DFT results

| Formula | Symmetry | Case | Method | Calculated absolute difference between the G0W0 band gap and 2.3 eV [eV] |
|---|---|---|---|---|
| half-Heusler LiMgAs | - | start: r²SCAN | derived from G0W0 from r2SCAN | 0.24 |
| Mg$_{2}$Al$_{2}$Se$_{5}$ | P$\bar{3}$m1 | - | derived from G0W0 from r2SCAN | 0.50 |